Computed values

| formula | symmetry | method | R(450 nm) [%] | R(550 nm) [%] | R(633 nm) [%] | R(650 nm) [%] |
|---|---|---|---|---|---|---|
| WRhIr intermetallic | P2₁/m | r2SCAN | 62 | 62 | 59 | 59 |
| HfPoS | P3m1 | r2SCAN+rVV10 | 29 | 29 | 46 | 50 |
| TiNbZn intermetallic | P4/nmm | r2SCAN | 57 | 57 | 64 | 67 |
| Zr₂Te₃ (zirconium telluride) | R-3 | r2SCAN+rVV10 | 33 | 34 | 39 | 38 |
| Mg₅Pd₆Ga intermetallic | Immm | r2SCAN | 47 | 59 | 71 | 73 |
| Cu₆As (copper arsenide) | R-3m | r2SCAN | 57 | 59 | 58 | 58 |
| Sc₄Cu₃In intermetallic | R-3m | r2SCAN | 42 | 39 | 42 | 43 |
| Hf₄CoP (hafnium cobalt phosphide) | P4/mcc | r2SCAN | 47 | 48 | 52 | 53 |
| CuPtIrMg₃Y₃ | P-6 | r2SCAN | 55 | 59 | 61 | 60 |
| Y₂InP (yttrium indium phosphide) | R-3m | r2SCAN+rVV10 | 39 | 43 | 40 | 40 |
| LaRh₄In intermetallic | F-43m | r2SCAN | 59 | 66 | 64 | 65 |
| Sr2Ag7Al3 | P2/m | r2SCAN | 50 | 64 | 73 | 73 |